Simulation summary

SrCa2As2 in P-3m1 was studied in r²SCAN and r²SCAN+rVV10, where its maximum polar LO phonon wavenumber equals 255 1/cm.

LaCrO4(OH) in P21/c was studied in r²SCAN, where its maximum polar LO phonon wavenumber equals 3718 1/cm.

CaNbF6 in C2/m was studied in r²SCAN and HSE06, where its maximum polar LO phonon wavenumber equals 656 1/cm.

BaTe4O9 in C2/c was studied in r²SCAN, where its maximum polar LO phonon wavenumber equals 793 1/cm.

Sr6Y2Al4O15 in C2 was studied in r²SCAN, where its maximum polar LO phonon wavenumber equals 928 1/cm.

Within r²SCAN and r²SCAN+rVV10, Ca5Al2Sb6 in Pbam is found to have a maximum polar LO phonon wavenumber of 310 1/cm.

Within r²SCAN, NaSm3SiS7 in P63 is found to have a maximum polar LO phonon wavenumber of 570 1/cm.

Within r²SCAN, BiCdS2Br in C2/m is found to have a maximum polar LO phonon wavenumber of 307 1/cm.

BeCdSi2P4 in I-4 was studied in r²SCAN, where its maximum polar LO phonon wavenumber equals 544 1/cm.

LiGaW2O8 in P2/c was studied in r²SCAN, where its maximum polar LO phonon wavenumber equals 989 1/cm.

Na2Co(HPO3)2 in P212121 was studied in r²SCAN+U and HSE06, where its maximum polar LO phonon wavenumber equals 2513 1/cm.

SrAlSiN3 in P21 was studied in r²SCAN, where its maximum polar LO phonon wavenumber equals 1047 1/cm.

Within r²SCAN, hexagonal Na3P is found to have a maximum polar LO phonon wavenumber of 275 1/cm.

Within r²SCAN, ordered Hg0.5Zn0.5S in Pmn21 is found to have a maximum polar LO phonon wavenumber of 327 1/cm.

Within r²SCAN and r²SCAN+rVV10, BaAsSe2 in C2 is found to have a maximum polar LO phonon wavenumber of 265 1/cm.

PtSnS4 in P2/m was studied in r²SCAN and r²SCAN+rVV10, where its maximum polar LO phonon wavenumber equals 346 1/cm.